Computed values

When the (001) facet of LiMnI₃ (C2/m, no. 12) (slab: large) is calculated with learned potential, on a structure that it relaxed and DFT didn't, the E_ads of CO (MLIP energy and geometry, no DFT relaxation) is -0.11 eV.